Simulation summary

## SrLa$_{3}$Cr$_{4}$O$_{12}$ (Cm, no. 8)
r2SCAN+U results
Sr 4d partial density of states at the Fermi level per eV per Sr atom: 0.029
La 5d partial density of states at the Fermi level per eV per La atom: 0.045
La 4f partial density of states at the Fermi level per eV per La atom: 0.009
Cr 3d partial density of states at the Fermi level per eV per Cr atom: 0.64
O 2p partial density of states at the Fermi level per eV per O atom: 0.12

## NbNi$_{2}$Si$_{2}$ (I4/mmm, no. 139)
r²SCAN results
mean atomic volume: 12.8 Å³ per atom

## HgRhPuO6 (P-31c)
r²SCAN results
mean Bader atomic volume of mercury: 17.8 Å^3
mean Bader atomic volume of rhodium: 11.4 Å^3
mean Bader atomic volume of plutonium: 13.3 Å^3
mean Bader atomic volume of oxygen: 12.9 Å^3

## LaMgAu4Zn2 (R-3m)
r²SCAN results
Mg quadrupolar coupling constant C$_{Q}$ (absolute value): 1.67 MHz
frequency of the uppermost Mg NQR line: 0.500 MHz
electric field gradient V$_{zz}$ at Zn: 3.48 ×10²¹ V/m²
asymmetry parameter of the electric field gradient at Zn: 0.00
Zn quadrupolar coupling constant C$_{Q}$ (absolute value): 10.3 MHz
frequency of the uppermost Zn NQR line: 3.08 MHz

## Sr$_{3}$Ce$_{2}$ZrN$_{6}$ (C2/m, no. 12)
r²SCAN results
nearest-neighbour Zr–N distance: 2.31 Å
nearest-neighbour Ce–N distance: 2.42 Å
nearest-neighbour Sr–N distance: 2.65 Å

## MgZnTe2 (Pmc21)
vdW-DF-C09 results
computed bandgap energy: 1.72 eV

## La$_{2}$Pd$_{6}$B (P$\bar{3}$m1, no. 164)
r²SCAN results
density of states at the Fermi energy: 0.23 per eV per atom

## trigonal GeO$_{2}$(10$\bar{1}$0)/chalcopyrite CuBS$_{2}$(103)
r2SCAN+rVV10 with HSE06 band edges results
valence band lineup (GeO$_{2}$ measured from CuBS$_{2}$): -2.32 eV
conduction band lineup (GeO$_{2}$ measured from CuBS$_{2}$): 0.371 eV

## Ag$_{6}$MnBr$_{12}$ (R$\bar{3}$, no. 148)
r2SCAN+U+rVV10 results
electric field gradient V$_{zz}$ at Ag: -3.29 ×10²¹ V/m²
asymmetry parameter of the electric field gradient at Ag: 0.57
electric field gradient V$_{zz}$ at Mn: 0.14 ×10²¹ V/m²
asymmetry parameter of the electric field gradient at Mn: 0.00
Mn quadrupolar coupling constant C$_{Q}$ (absolute value): 1.09 MHz
frequency of the uppermost Mn NQR line: 0.328 MHz

## MoO(AsO$_{4}$) (P4/n, no. 85)
r2SCAN+U+rVV10 results
electron band mass: 5.70 m0

## Ti$_{5}$Ir$_{4}$Ga (P4/mmm, no. 123)
r²SCAN results
nearest-neighbour Ti–Ir distance: 2.67 Å
nearest-neighbour Ti–Ga distance: 2.73 Å

## PbMn2Br6 (C2/m)
HSE results
computed E$_{g}$ (direct): 4.13 eV
computed band-gap energy (incl. SOC): 3.32 eV

## hexagonal FeInO$_{3}$, temperature: 600 K
r2SCAN+U results
a-axis lattice thermal conductivity of a single 100 nm grain: 7.0 W/(m K)
κ$_{L}$ ∥ b (within one 100 nm grain): 7.0 W/(m K)
lattice contribution to the thermal conductivity along c within one grain of size 100 nm: 5.2 W/(m K)

## Rb$_{4}$SnSiS$_{6}$ (Cm, no. 8)
r2SCAN+rVV10 results
computed bandgap energy: 2.76 eV

## Ni$_{2}$(O$_{3}$)(SO$_{4}$) (Pmn2$_{1}$, no. 31)
r2SCAN+U shifted to the HSE06 gap results
energy at which direct absorption first reaches 1 per micrometre: 4.22 eV
computed blueshift of the absorption onset from the bandgap: 0.17 eV
energy at which direct absorption first reaches 10 per micrometre: 4.23 eV
absorption coefficient at 589 nm from direct transitions: 0.00 per μm
ideal solar cell efficiency η (thickness L = 0.5 μm, direct absorption): 0.0 %

## Y$_{2}$NiAlSi (Imm2, no. 44)
r²SCAN results
color coordinate L*: 77
CIELAB a*: 4
CIELAB b*: 5
CIE 1976 a,b chroma: 6

## BaSe2 (C2/c)
HSE06 with spin–orbit coupling results
intrinsic thermopower along the most conductive direction at 900 K: -813 uV/K
Seebeck coefficient S of the undoped material at 900 K along the axis of second-highest conductivity: -653 uV/K

## Cs$_{3}$KOBr$_{2}$ (Immm, no. 71)
r2SCAN with spin–orbit coupling results
VB spin splitting: 0.00 meV
α (VB spin splitting): 0.00 eV Å
spin splitting of the conduction band: 0.00 meV
conduction-band spin-splitting coefficient α: 0.00 eV Å

## SnO$_{2}$-In$_{2}$O$_{3}$-ZnO glass (13.6 mol% In$_{2}$O$_{3}$ and 12.5 mol% ZnO, balance SnO$_{2}$)
r2SCAN+rVV10 results
remark: a learned potential made the glass
mass per unit volume: 6.58 g/cm3

## diamond-cubic germanium, substitutional S atom adjacent to a substitutional In atom
HSE results
remark: a level of In_Ge–S_Ge(-1) may be missing
defect magnetic moment μ in the q = -1 state: 0 μ_B

## FeCo$_{3}$Ge (Cmcm, no. 63)
r²SCAN results
density of states at the Fermi energy: 0.52 per eV per atom

## SrCr$_{2}$O$_{4}$ (Pnma, no. 62)
r2SCAN+U shifted to the HSE06 gap results
energy at which direct absorption first reaches 1 per micrometre: 4.39 eV
computed blueshift of the absorption onset from the bandgap: 0.51 eV
energy at which direct absorption first reaches 10 per micrometre: 4.80 eV
absorption coefficient at 589 nm from direct transitions: 0.00 per μm
ideal solar cell efficiency η (thickness L = 0.5 μm, direct absorption): 0.0 %

## Ag$_{3}$In$_{2}$Ga$_{5}$ (C2/c, no. 15)
r²SCAN results
electric field gradient V$_{zz}$ at In: 5.99 ×10²¹ V/m²
asymmetry parameter of the electric field gradient at In: 0.59
In quadrupolar coupling constant C$_{Q}$ (absolute value): 112 MHz
frequency of the uppermost In NQR line: 18.1 MHz

## In$_{2}$SiO$_{5}$ (Pnnm, no. 58)
r²SCAN results
ΔE$_{hull}$: 71 meV atom⁻¹
energy of cohesion: 5.19 eV/atom
theoretical density: 4.90 g/cm3